Computed values

Cl8H2NaRe in P-1 by r²SCAN+rVV10 → EFG tensor eigenvalue Vzz for Na -0.43 ×10²¹ V/m², electric field gradient asymmetry η at the sodium nucleus 0.43, abs(CQ) for Na 1.09 MHz, highest-frequency Na NQR line 0.559 MHz, EFG tensor eigenvalue Vzz for Re -19.1 ×10²¹ V/m², electric field gradient asymmetry η at the rhenium nucleus 0.28
Cl6PuRb3 in P21/c by r²SCAN+rVV10 → Pu spin moment magnitude (with SOC) 4.53 μB, net spin magnetisation including spin-orbit coupling 4.85 μB per formula unit
AgAu6Pt in P4/mmm by r2SCAN → total DOS at the Fermi energy calculated with SOC 0.29 per eV per atom
CoLiSnTi in F-43m by r2SCAN → electron effective mass m* 3.80 mₑ